DFT results

Task: estimate the HSE06 result for tetragonal Ba<sub>24</sub>Sn<sub>7</sub>O<sub>36</sub>(CO<sub>4</sub>) (I-4m2, tetragonal).
Answer: unit-cell volume (144 atoms) 2616 Å³ and volume per atom 18.17 Å³

Q: What does r²SCAN give for tetragonal NbSn (I4/mmm, tetragonal)?
A: The unit-cell volume (Z = 4) is 180.7 Å³ and the volume per atom is 22.58 Å³.

Task: estimate the PET-OMat-S (machine-learned potential) result for orthorhombic BaPdSi<sub>3</sub> (Fmm2, orthorhombic).
Answer: unit-cell volume (Z = 4) 403.9 Å³

Task: estimate the r²SCAN result for tetragonal Sr<sub>3</sub>Ag<sub>2</sub>Fe<sub>2</sub>O<sub>5</sub>S<sub>2</sub> (I4/mmm, tetragonal).
Answer: unit-cell volume 432.3 Å³, number of atoms in the cell 28 and volume per atom 15.44 Å³

Q: What does r²SCAN give for cubic Al<sub>2</sub>Ti<sub>2</sub>O<sub>7</sub> (Fd-3m, cubic)?
A: The unit-cell volume is 860.3 Å³ and the number of atoms in the cell is 88.

Q: What does r²SCAN give for orthorhombic Tb<sub>2</sub>MnN<sub>3</sub> (Immm, orthorhombic)?
A: The unit-cell volume is 156.0 Å³ and the number of formula units Z is 2.

Task: estimate the HISS+SOC result for tetragonal HfNbMo<sub>2</sub> (P4/mmm, tetragonal).
Answer: unit-cell volume 69.03 Å³ and number of atoms in the cell 4

Task: estimate the r2SCAN+rVV10 result for monoclinic TlPb<sub>2</sub>Cl<sub>7</sub> (P2<sub>1</sub>/m, monoclinic).
Answer: unit-cell volume (20 atoms) 552.6 Å³

Q: What does HSE06 give for rhombohedral In<sub>3</sub>Sn<sub>2</sub>PbSb<sub>3</sub> (R3, rhombohedral)?
A: The unit-cell volume (hexagonal axes) is 805.2 Å³ and the number of atoms in the cell is 27.

Q: What does PBE+D3 give for monoclinic GeSSe (C2/m, monoclinic)?
A: The unit-cell volume (12 atoms) is 260.0 Å³.

Task: estimate the PBEsol result for Zn2GeSiAs4 (P1).
Answer: unit-cell volume 352.7 Å³ and number of formula units Z 2

Task: estimate the PET-OMat-S (machine-learned potential) result for rhombohedral Mn<sub>2</sub>Co<sub>4</sub>SiSb (R-3m, rhombohedral).
Answer: unit-cell volume (hexagonal axes, 24 atoms) 296.6 Å³

Q: What does PBEsol give for tetragonal BaFeP (P4/nmm, tetragonal)?
A: The unit-cell volume is 142.3 Å³ and the number of atoms in the cell is 6.

Q: What does HSE06 give for Sc4C2SbP (P-6m2)?
A: The unit-cell volume (Z = 1) is 134.9 Å³.

Task: estimate the r²SCAN result for monoclinic HfZr<sub>4</sub>BN<sub>4</sub> (Cm, monoclinic).
Answer: unit-cell volume (Z = 2) 248.6 Å³

Q: What does PBEsol give for B20 RuSi?
A: The unit-cell volume is 103.0 Å³ and the number of formula units Z is 4.